## Al$_{2}$C$_{3}$Zr$_{5}$ (#166)
GGA-PBEsol results
volume of the conventional unit cell (hexagonal axes): 485.9 Å³
number of atoms in the cell: 30

## hcp Sr (P63/mmc)
rev-vdW-DF2 results
conventional cell volume: 110.7 Å³
number of atoms in the cell: 2

## MnAlB (P2/m)
HSE06 results
conventional cell volume: 64.50 Å³
number of formula units Z: 2

## Hf$_{2}$N$_{2}$O (#139)
MS0 results
cell volume (Z = 2): 170.3 Å³

## ruthenia (#205)
r²SCAN results
unit-cell volume: 113.9 Å³
number of formula units Z: 4
volume per atom: 9.490 Å³

## Ca2Sn3 (Immm)
r²SCAN results
cell volume: 295.5 Å³
number of formula units Z: 2
volume per atom: 29.55 Å³

## Mo4S3Se5 (P3m1)
PBE+D3(BJ) results
conventional cell volume: 225.1 Å³
number of formula units Z: 1
volume per atom: 18.75 Å³

## Ge$_{3}$Ni$_{2}$Y$_{3}$ (#63)
r²SCAN results
volume of the conventional unit cell (32 atoms): 607.4 Å³
volume per atom: 18.98 Å³

## Cu$_{3}$S$_{16}$Ti$_{8}$ (#12)
r²SCAN results
cell volume V (Z = 2): 945.0 Å³
volume per atom: 17.50 Å³

## BiIrTe (#146)
rev-vdW-DF2 results
unit cell volume (hexagonal axes, Z = 12): 855.0 Å³
volume per atom: 23.75 Å³

## C$_{2}$TaW (#44)
MACE-MPA-0 (machine-learned potential) results
volume of the unit cell (16 atoms): 173.9 Å³

## AlTi$_{2}$ (#189)
HSE06 results
volume of the conventional unit cell (6 atoms): 99.43 Å³

## BaCu2Ge2 (I4/mmm)
r²SCAN results
volume of the unit cell: 200.8 Å³
number of formula units Z: 2

## MoSiW$_{2}$ (#40)
PET-MAD-S 1.6 (machine-learned potential) results
volume of the unit cell: 236.4 Å³
number of atoms in the cell: 16

## IrNi$_{3}$Ta$_{2}$ (#166)
SevenNet-l3i5 (machine-learned potential) results
volume of the conventional unit cell (hexagonal axes): 249.1 Å³
number of formula units Z: 3

## AlAuTi (#194)
PET-OMat-S (machine-learned potential) results
unit-cell volume (6 atoms): 98.81 Å³

## Ca3BiI3 (Pmmm)
r²SCAN+rVV10 results
cell volume: 258.3 Å³
number of atoms in the cell: 7

## Ba2ScTaO6 (P4/mmm)
GGA-PBE results
unit-cell volume (Z = 1): 143.2 Å³

## Cr6InP (Pm-3)
MS1 results
unit cell volume (8 atoms): 97.06 Å³
volume per atom: 12.13 Å³

## Sc7B2N5H2 (R3m)
r²SCAN results
conventional cell volume (hexagonal axes): 510.7 Å³
number of atoms in the cell: 48
volume per atom: 10.64 Å³

## Se$_{4}$SiSn (#42)
GGA-PBE results
volume of the unit cell (48 atoms): 1661 Å³

## AlW$_{8}$ (#139)
MACE-MPA-0 (machine-learned potential) results
unit cell volume: 287.0 Å³
number of atoms in the cell: 18
volume per atom: 15.94 Å³

## NTaTi (#129)
r²SCAN+rVV10+SOC results
unit cell volume: 75.40 Å³
number of atoms in the cell: 6

## CoFe$_{4}$Pt$_{3}$ (#2)
r²SCAN results
conventional cell volume (8 atoms): 107.0 Å³
volume per atom: 13.37 Å³